First-principles data

We ran DFT (PBE) on Ca<sub>2</sub>CoVO<sub>6</sub> (calcium cobalt vanadium oxide) (P4/mmm, #123) (remark: another spin order may be lower) and found that its magnetic moment is 1.57 μB per formula unit.
When La<sub>2</sub>NH<sub>3</sub> (Pn-3m, #224) is calculated with hybrid DFT (HSE06), the magnetic moment is 0.00 μB per formula unit.
When AgTaS<sub>2</sub> (silver tantalum sulfide) (P-6m2, #187) is calculated with DFT (r2SCAN), the magnetic moment is 0.00 μB per formula unit.
When Sr<sub>3</sub>CuAl<sub>5</sub> intermetallic (P-62m, #189) is calculated with DFT (r2SCAN), the magnetic moment is 0.00 μB per formula unit.
When Cs<sub>2</sub>RbCuWSeS<sub>4</sub> (P2<sub>1</sub>/m, #11) is calculated with r²SCAN+rVV10, the magnetic moment is 0.00 μB per formula unit.
When Ca4MnO5 (I4/m) is calculated with r²SCAN+U, the magnetic moment is 0.00 μB per formula unit.
We ran DFT (r2SCAN) on BaGa5Si3 (Pm) and found that its magnetic moment is 0.00 μB per formula unit.
We ran DFT (r2SCAN) on V<sub>2</sub>GaC (vanadium gallium carbide) (P6<sub>3</sub>/mmc, #194) and found that its magnetic moment is 0.00 μB per formula unit.
We ran DFT (PBE) on SrCo<sub>8</sub>P<sub>5</sub> (strontium cobalt phosphide) (Pmmn, #59) and found that its magnetic moment is 0.00 μB per formula unit.
When Hf<sub>2</sub>MnFe<sub>3</sub> intermetallic (R-3m, #166) is calculated with DFT (r2SCAN), the magnetic moment is 7.19 μB per formula unit.
We ran DFT (r2SCAN) on TlInF<sub>4</sub> (thallium indium fluoride) (Pbcm, #57) and found that its magnetic moment is 0.00 μB per formula unit.
When LiPbF<sub>5</sub> (lithium lead fluoride) (C2/c, #15) is calculated with r²SCANh, the magnetic moment is 0.00 μB per formula unit.
When NiFe intermetallic (R-3m, #166) is calculated with DFT (PBEsol), the magnetic moment is 3.15 μB per formula unit.
When RhCoAl2 (P4/mmm) is calculated with DFT (PBE), the magnetic moment is 0.24 μB per formula unit.
When Fe<sub>2</sub>CoNi<sub>4</sub> intermetallic (Imm2, #44) is calculated with DFT (PBEsol) (remark: another spin order may be lower), the magnetic moment is 9.22 μB per formula unit.
When GeTe (P6<sub>3</sub>mc, #186) is calculated with r²SCAN+rVV10, the magnetic moment is 0.00 μB per formula unit.